Computed values

AlGa₃PSb₃ [Pmm2, orthorhombic]; DFT (PBEsol); lowest Γ-point phonon frequency excluding acoustic modes (imaginary reported as negative): 47.45 cm^-1
Tm(HCO2)3 [R3m], electrons; hybrid DFT (HSE06); absolute Seebeck coefficient S(T = 900 K) at doping level N = 1e+18 cm⁻³: -725 uV/K; absolute Seebeck coefficient S(T = 900 K) at doping level N = 1e+19 cm⁻³: -527 uV/K; absolute Seebeck coefficient S(T = 900 K) at doping level N = 1e+20 cm⁻³: -331 uV/K; absolute Seebeck coefficient S(T = 900 K) at doping level N = 1e+21 cm⁻³: -151 uV/K